First-principles data

CuSr2O4 (No. 139) was studied in PBE, where its unit-cell volume (14 atoms) equals 189.0 Å³.
Within r2SCAN, CoAsTe (No. 31) is found to have a unit-cell volume of 110.6 Å³ and a number of formula units Z of 2.
Within SevenNet-0+D3(BJ) (machine-learned potential), Ga2SnI6 (R3) is found to have a unit-cell volume (hexagonal axes) of 1061 Å³ and a number of atoms in the cell of 27.
Within PBE, AlLi6 (No. 166) is found to have a unit-cell volume (hexagonal axes, 21 atoms) of 379.5 Å³ and a volume per atom of 18.07 Å³.